With r2SCAN, we obtain for HfZr2Ru3 (P-3m1, trigonal) a modulus of elasticity in shear of 95.1 GPa, a Young modulus of 246 GPa, a Poisson ratio of 0.29, a volumetric mass density of 10.7 g cm⁻³, a modulus of hydrostatic compression of 198 GPa and an A^U of 0.43.

With r2SCAN+U, we obtain for B-V2O5 a modulus of elasticity in shear of 65 GPa and a Young modulus of 169 GPa.

With r2SCAN, we obtain for NiSbO4 (I41md, tetragonal) a modulus of elasticity in shear of 94 GPa and a Young modulus of 243 GPa.

With r2SCAN, we obtain for Mg5Ti2Nb2C3O6 (P63/mmc, hexagonal) a modulus of elasticity in shear of 142 GPa and a Young modulus of 346 GPa.

Calculations on Mn8Si2B3 (Pmmn, orthorhombic) with r2SCAN yield a modulus of elasticity in shear of 115 GPa and a Young modulus of 275 GPa.

With r2SCAN, we obtain for Hf3Fe2Zn3 (P-62m, hexagonal) a modulus of elasticity in shear of 58.3 GPa, a Young modulus of 150 GPa, a Poisson ratio of 0.29, a volumetric mass density of 10.6 g cm⁻³, a modulus of hydrostatic compression of 118 GPa and an A^U of 0.59.

With r2SCAN, we obtain for CaMg3Ni (Cmmm, orthorhombic) a modulus of elasticity in shear of 23.9 GPa, a Young modulus of 60.4 GPa, a Poisson ratio of 0.27, a volumetric mass density of 2.57 g cm⁻³, a modulus of hydrostatic compression of 42.6 GPa and an A^U of 1.0.

Calculations on Ba2IrZn (R3m, rhombohedral) with r2SCAN+rVV10 yield a modulus of elasticity in shear of 6 GPa and a Young modulus of 17 GPa.